DFT results

* Ni<sub>2</sub>Ti<sub>2</sub>GeSb [No. 122]: r2SCAN meta-GGA phonon contribution to the entropy (T = 50 K) 9.6 J/(mol K), phonon contribution to the entropy (T = 100 K) 46.2 J/(mol K), phonon contribution to the entropy (T = 200 K) 120.0 J/(mol K), phonon contribution to the entropy (T = 298 K) 172.8 J/(mol K), phonon contribution to the entropy (T = 600 K) 273.6 J/(mol K), phonon contribution to the entropy (T = 1000 K) 348.6 J/(mol K)
* Y4CoPt [C2/c]: r2SCAN meta-GGA E above hull 64 meV atom⁻¹, cohesive energy 4.96 eV atom⁻¹, DOS(E<sub>F</sub>) 0.67 per eV per atom, bare Sommerfeld coefficient 9.54 mJ/(mol K²), density ρ 6.66 g/cm3, formation enthalpy with spin-orbit coupling -0.474 eV atom⁻¹
* CoInSi (cobalt indium silicide) [No. 11], under biaxial strain of +3% in the (010) plane: PBEsol+DMFT Sommerfeld coefficient γ 4.656 mJ/(mol K²)
* VMoO2 [R-3m]: PBEsol+DMFT Sommerfeld coefficient γ 8.832 mJ/(mol K²)
* NbSn2 [I4/mmm], (100) surface, 3.6 Å film: PBEsol+DMFT Sommerfeld coefficient γ 17.040 mJ/(mol K²)
* VGeP [No. 107]: PBEsol+DMFT Sommerfeld coefficient γ 5.070 mJ/(mol K²)
* Ti4Ni2P3 [Amm2], (010) surface, 5.4 Å film: PBEsol+DMFT Sommerfeld coefficient γ 38.151 mJ/(mol K²)
* V<sub>5</sub>S<sub>4</sub> (vanadium sulfide) [No. 87], under uniaxial strain of -0.5% in the [001] direction: PBEsol+DMFT Sommerfeld coefficient γ 18.315 mJ/(mol K²)
* YNiSb (yttrium nickel antimonide) [No. 194]: PBEsol+DMFT Sommerfeld coefficient γ 3.321 mJ/(mol K²)
* FeCoP (iron cobalt phosphide) [No. 62]: r2SCAN meta-GGA phonon contribution to the entropy (T = 50 K) 2.1 J/(mol K), phonon contribution to the entropy (T = 100 K) 13.5 J/(mol K), phonon contribution to the entropy (T = 200 K) 42.3 J/(mol K), phonon contribution to the entropy (T = 298 K) 66.0 J/(mol K), phonon contribution to the entropy (T = 600 K) 114.0 J/(mol K), phonon contribution to the entropy (T = 1000 K) 151.2 J/(mol K)
* Fe<sub>0.73</sub>B<sub>0.18</sub>Ni<sub>0.09</sub> metallic glass: r2SCAN meta-GGA (remark: a learned potential made the glass) phonon contribution to the entropy at 300 K 3.03 k_B per atom, zero-point energy per atom 47.7 meV atom⁻¹
* intermetallic V<sub>3</sub>Ru<sub>2</sub> [No. 123]: r2SCAN meta-GGA E above hull 39 meV atom⁻¹, cohesive energy 5.64 eV atom⁻¹, DOS(E<sub>F</sub>) 0.83 per eV per atom, bare Sommerfeld coefficient 9.75 mJ/(mol K²), density ρ 8.86 g/cm3
* intermetallic NbPd<sub>6</sub>Au [No. 123]: r2SCAN meta-GGA E above hull 0.0 meV atom⁻¹, cohesive energy 4.64 eV atom⁻¹, DOS(E<sub>F</sub>) 0.49 per eV per atom, bare Sommerfeld coefficient 9.20 mJ/(mol K²), density ρ 12.49 g/cm3, formation enthalpy with spin-orbit coupling -0.330 eV atom⁻¹
* intermetallic CaYPdAu [No. 216]: r2SCAN meta-GGA E above hull 70 meV atom⁻¹, cohesive energy 4.25 eV atom⁻¹, DOS(E<sub>F</sub>) 0.55 per eV per atom, bare Sommerfeld coefficient 5.20 mJ/(mol K²), density ρ 8.12 g/cm3, formation enthalpy with spin-orbit coupling -0.826 eV atom⁻¹
* intermetallic Pd<sub>2</sub>AuIn<sub>4</sub> [No. 166]: r2SCAN meta-GGA E above hull 61 meV atom⁻¹, cohesive energy 3.45 eV atom⁻¹, DOS(E<sub>F</sub>) 0.39 per eV per atom, bare Sommerfeld coefficient 6.51 mJ/(mol K²), density ρ 9.55 g/cm3, formation enthalpy with spin-orbit coupling -0.418 eV atom⁻¹
* C5H8F4N2O [C2/c]: r2SCAN+rVV10 phonon contribution to the entropy (T = 50 K) 36 J/(mol K), phonon contribution to the entropy (T = 100 K) 88 J/(mol K), phonon contribution to the entropy (T = 200 K) 174 J/(mol K), phonon contribution to the entropy (T = 298 K) 244 J/(mol K), phonon contribution to the entropy (T = 600 K) 426 J/(mol K), phonon contribution to the entropy (T = 1000 K) 610 J/(mol K)